When CuPt3CrS5 (C2/m) is calculated with r2SCAN+rVV10, the mass per unit volume is 8.02 g/cm³, the ΔE vs. competing phases is 82 meV/atom and the crystal binding energy relative to isolated atoms is 4.71 eV per atom.
When Sc2Ta2N (C2/m, No. 12) is calculated with DFT (r2SCAN), the mass per unit volume is 9.28 g/cm³, the ΔE vs. competing phases is 44 meV/atom, the crystal binding energy relative to isolated atoms is 6.59 eV per atom and the DOS at the Fermi level is 0.82 per eV per atom.
We ran DFT (r2SCAN) on amorphous Ni79Co11B10 (remark: a learned potential made the glass) and found that its mass density ρ_m is 8.737 g/cm³, its mean coordination number ⟨r⟩ is 12.057, its bond length averaged over all bonds is 2.426 Å and its formation energy per atom (E_form) is 0.056 eV per atom.
We ran DFT (r2SCAN) on BaCaY2S5 (P21/m, No. 11) and found that its mass per unit volume is 3.66 g/cm³ and its crystal binding energy relative to isolated atoms is 5.43 eV per atom.
When K3B6O10Br (R3m, No. 160) is calculated with DFT (r2SCAN), the mass per unit volume is 2.68 g/cm³, the ΔE vs. competing phases is -12 meV/atom and the crystal binding energy relative to isolated atoms is 6.01 eV per atom.
When Sr3LaO4 (Pm-3m, No. 221) is calculated with DFT (r2SCAN), the mass per unit volume is 5.68 g/cm³, the ΔE vs. competing phases is 66 meV/atom, the crystal binding energy relative to isolated atoms is 5.53 eV per atom and the DOS at the Fermi level is 0.21 per eV per atom.
When Ba2MgZnAs4 (I-4m2) is calculated with r2SCAN+rVV10, the mass per unit volume is 5.41 g/cm³.
When amorphous Zn–Ga–Hf–O (23.2 at.% Zn, 16.7 at.% Ga, 3.9 at.% Hf and 56.1 at.% O) is calculated with r2SCAN+rVV10 (remark: a learned potential made the glass), the dens. is 5.90 g/cm³.
When CaTiLa glass (atomic ratio Ca:Ti:La = 68:20:12) is calculated with DFT (r2SCAN) (remark: a learned potential made the glass; the alloy has partly unmixed; some cells are partly ordered), the dens. is 2.37 g/cm³.
We ran DFT (r2SCAN) on Ra2BaWO6 (Fm-3m, No. 225) and found that its mass per unit volume is 8.14 g/cm³, its ΔE vs. competing phases is 17 meV/atom and its crystal binding energy relative to isolated atoms is 5.82 eV per atom.
We ran DFT (r2SCAN) on Cu3InO6 (C2/m, No. 12) and found that its mass per unit volume is 5.48 g/cm³, its ΔE vs. competing phases is 141 meV/atom and its crystal binding energy relative to isolated atoms is 3.90 eV per atom.
When Sr4Ti4O11 (Amm2, No. 38) is calculated with r2SCAN+U, the mass per unit volume is 4.93 g/cm³.
We ran DFT (r2SCAN) on Mn3Fe3Ga2 (Pmmm, No. 47) and found that its mass per unit volume is 7.50 g/cm³, its ΔE vs. competing phases is 35 meV/atom, its crystal binding energy relative to isolated atoms is 3.78 eV per atom and its DOS at the Fermi level is 0.40 per eV per atom.
When Zr2Ti2N3 (C2/m, No. 12) is calculated with DFT (r2SCAN), the mass per unit volume is 6.17 g/cm³, the ΔE vs. competing phases is -19 meV/atom, the crystal binding energy relative to isolated atoms is 6.78 eV per atom and the DOS at the Fermi level is 0.47 per eV per atom.
When Lu15AgTi7WO40 (P1, No. 1) is calculated with r2SCANh, the mass per unit volume is 7.20 g/cm³.
When RbLiFe2O4 (P1, No. 1) is calculated with r2SCAN+U, the mass per unit volume is 3.71 g/cm³ and the ΔE vs. competing phases is 108 meV/atom.